formula & symmetry & functional & m$_{e}$* (DOS) [m_e] & CB effective density of states at 300 K [cm⁻³] & gap to the next-higher conduction band [eV] & hole effective mass [m_e] & hole density-of-states effective mass [m_e] & N$_{v}$ at 300 K [cm⁻³] \\
\hline
tetragonal Mg$_{3}$K$_{4}$Cl$_{10}$ & I4/mmm, No. 139 & r2SCAN+rVV10 & 0.47 & 8e+18 & 0.25 & 3.8 & 6.8 & 4.5e+20 \\